- SbZn3 (space group Pm-3m): DFT-LDA unit cell volume (4 atoms) 67.74 Å³, volume per atom 16.93 Å³